Calculated properties

Q: What does r²SCAN give for SrPd2P3 [No. 14]?
A: The avg. Bader vol. (Sr) is 21.0 Å3, the avg. Bader vol. (Pd) is 23.0 Å3 and the avg. Bader vol. (P) is 21.1 Å3.

Q: What does r²SCAN give for SrReON2 [No. 1]?
A: The avg. Bader vol. (Sr) is 15.2 Å3, the avg. Bader vol. (Re) is 10.0 Å3, the avg. Bader vol. (O) is 12.0 Å3 and the avg. Bader vol. (N) is 12.1 Å3.

Task: estimate the r2SCAN+rVV10 result for C11H15BO3 [No. 2].
Answer: avg. Bader vol. (C) 9.7 Å3, avg. Bader vol. (H) 5.9 Å3, avg. Bader vol. (B) 2.1 Å3 and avg. Bader vol. (O) 15.9 Å3

Task: estimate the r²SCAN result for ScTiPd2 [No. 225].
Answer: avg. Bader vol. (Sc) 10.3 Å3, avg. Bader vol. (Ti) 11.2 Å3 and avg. Bader vol. (Pd) 22.8 Å3

Task: estimate the r²SCAN result for Cu6AuGe2 [No. 189].
Answer: avg. Bader vol. (Cu) 11.9 Å3, avg. Bader vol. (Au) 18.3 Å3 and avg. Bader vol. (Ge) 15.2 Å3

Task: estimate the r²SCAN result for RaZnAm2S5 [No. 140].
Answer: avg. Bader vol. (Ra) 28.6 Å3, avg. Bader vol. (Zn) 12.5 Å3, avg. Bader vol. (Am) 19.7 Å3 and avg. Bader vol. (S) 26.1 Å3

Q: What does r2SCAN+rVV10 give for ZnIn2Se3S [P1]?
A: The avg. Bader vol. (Zn) is 14.4 Å3, the avg. Bader vol. (In) is 20.2 Å3, the avg. Bader vol. (Se) is 32.5 Å3 and the avg. Bader vol. (S) is 29.6 Å3.

Q: What does r2SCAN+rVV10 give for C12H13F3N2O4 [P21]?
A: The avg. Bader vol. (C) is 8.6 Å3, the avg. Bader vol. (H) is 5.2 Å3, the avg. Bader vol. (O) is 16.0 Å3, the avg. Bader vol. (N) is 12.8 Å3 and the avg. Bader vol. (F) is 15.1 Å3.

Q: What does r²SCAN give for Ta2NiGe [P-1]?
A: The avg. Bader vol. (Ta) is 15.2 Å3, the avg. Bader vol. (Ni) is 13.4 Å3 and the avg. Bader vol. (Ge) is 16.8 Å3.

Q: What does r2SCAN+rVV10 give for BaAgZnBi2 [No. 119]?
A: The avg. Bader vol. (Ba) is 29.5 Å3, the avg. Bader vol. (Ag) is 23.6 Å3, the avg. Bader vol. (Zn) is 19.3 Å3 and the avg. Bader vol. (Bi) is 36.1 Å3.

Q: What does r²SCAN give for SrCaZn [P4/nmm]?
A: The avg. Bader vol. (Sr) is 29.9 Å3, the avg. Bader vol. (Ca) is 20.2 Å3 and the avg. Bader vol. (Zn) is 51.0 Å3.

Q: What does r2SCAN+rVV10 give for CsGa2Bi2 [No. 139]?
A: The avg. Bader vol. (Cs) is 40.1 Å3, the avg. Bader vol. (Ga) is 22.9 Å3 and the avg. Bader vol. (Bi) is 42.4 Å3.

Task: estimate the r2SCAN+rVV10 result for Rb2MnNp2Te6 [No. 12].
Answer: avg. Bader vol. (Rb) 30.7 Å3, avg. Bader vol. (Mn) 14.2 Å3, avg. Bader vol. (Np) 22.9 Å3 and avg. Bader vol. (Te) 47.3 Å3

Q: What does r²SCAN give for ScNiCu [No. 63]?
A: The avg. Bader vol. (Sc) is 11.0 Å3, the avg. Bader vol. (Ni) is 17.4 Å3 and the avg. Bader vol. (Cu) is 15.2 Å3.

Task: estimate the r²SCAN result for Ag6ZnIn [No. 148].
Answer: avg. Bader vol. (Ag) 18.6 Å3, avg. Bader vol. (Zn) 14.9 Å3 and avg. Bader vol. (In) 18.3 Å3

Q: What does r2SCAN+rVV10 give for Cs2SnTe2Se [C2/m]?
A: The avg. Bader vol. (Cs) is 41.7 Å3, the avg. Bader vol. (Sn) is 24.1 Å3, the avg. Bader vol. (Te) is 57.8 Å3 and the avg. Bader vol. (Se) is 42.3 Å3.

Q: What does r²SCAN give for NiRhSe6 [No. 2]?
A: The avg. Bader vol. (Ni) is 14.8 Å3, the avg. Bader vol. (Rh) is 15.2 Å3 and the avg. Bader vol. (Se) is 25.7 Å3.

Q: What does r²SCAN give for Y2PdZn [P4/mmm]?
A: The avg. Bader vol. (Y) is 16.5 Å3, the avg. Bader vol. (Pd) is 29.4 Å3 and the avg. Bader vol. (Zn) is 25.4 Å3.

Task: estimate the r²SCAN result for Ca2Ni3IrSn4 [No. 115].
Answer: avg. Bader vol. (Ca) 14.2 Å3, avg. Bader vol. (Ni) 17.6 Å3, avg. Bader vol. (Ir) 25.6 Å3 and avg. Bader vol. (Sn) 23.3 Å3

Task: estimate the r2SCAN+rVV10 result for Tl3AsS3 [No. 160].
Answer: avg. Bader vol. (Tl) 28.7 Å3, avg. Bader vol. (As) 19.5 Å3 and avg. Bader vol. (S) 26.5 Å3

Q: What does r2SCAN+rVV10 give for C16H18ClNO2S [No. 2]?
A: The avg. Bader vol. (C) is 9.5 Å3, the avg. Bader vol. (H) is 6.4 Å3, the avg. Bader vol. (O) is 17.3 Å3, the avg. Bader vol. (N) is 12.9 Å3, the avg. Bader vol. (S) is 14.5 Å3 and the avg. Bader vol. (Cl) is 29.8 Å3.

Q: What does r²SCAN give for MoNi2Pd [No. 47]?
A: The avg. Bader vol. (Mo) is 13.3 Å3, the avg. Bader vol. (Ni) is 11.3 Å3 and the avg. Bader vol. (Pd) is 15.1 Å3.

Q: What does r²SCAN give for YFe2Al2C [No. 123]?
A: The avg. Bader vol. (Y) is 15.4 Å3, the avg. Bader vol. (Fe) is 15.8 Å3, the avg. Bader vol. (Al) is 13.3 Å3 and the avg. Bader vol. (C) is 11.4 Å3.

Q: What does r²SCAN give for ErPdPb [No. 189]?
A: The avg. Bader vol. (Er) is 16.6 Å3, the avg. Bader vol. (Pd) is 23.4 Å3 and the avg. Bader vol. (Pb) is 26.3 Å3.

Q: What does r²SCAN give for LiPdAlF6 [No. 163]?
A: The avg. Bader vol. (Li) is 2.8 Å3, the avg. Bader vol. (Pd) is 14.7 Å3, the avg. Bader vol. (Al) is 3.0 Å3 and the avg. Bader vol. (F) is 12.9 Å3.

Task: estimate the r²SCAN result for Mg2Au5Al [No. 55].
Answer: avg. Bader vol. (Mg) 5.5 Å3, avg. Bader vol. (Au) 23.7 Å3 and avg. Bader vol. (Al) 6.7 Å3

Q: What does r²SCAN give for Au3InGa2 [No. 11]?
A: The avg. Bader vol. (Au) is 23.3 Å3, the avg. Bader vol. (In) is 19.3 Å3 and the avg. Bader vol. (Ga) is 14.7 Å3.

Task: estimate the r²SCAN result for Ta6NiAu [No. 200].
Answer: avg. Bader vol. (Ta) 16.4 Å3, avg. Bader vol. (Ni) 15.8 Å3 and avg. Bader vol. (Au) 21.7 Å3

Q: What does r²SCAN give for Hf2TiCu4Si4 [No. 71]?
A: The avg. Bader vol. (Hf) is 13.4 Å3, the avg. Bader vol. (Ti) is 11.3 Å3, the avg. Bader vol. (Cu) is 12.9 Å3 and the avg. Bader vol. (Si) is 16.7 Å3.

Task: estimate the r²SCAN result for NiSbP [No. 198].
Answer: avg. Bader vol. (Ni) 12.1 Å3, avg. Bader vol. (Sb) 20.3 Å3 and avg. Bader vol. (P) 17.8 Å3

Q: What does r²SCAN give for La2Ag2Al3 [No. 63]?
A: The avg. Bader vol. (La) is 24.4 Å3, the avg. Bader vol. (Ag) is 25.4 Å3 and the avg. Bader vol. (Al) is 21.9 Å3.

Task: estimate the r²SCAN result for Hf3V4Fe2 [P-1].
Answer: avg. Bader vol. (Hf) 15.4 Å3, avg. Bader vol. (V) 14.4 Å3 and avg. Bader vol. (Fe) 17.8 Å3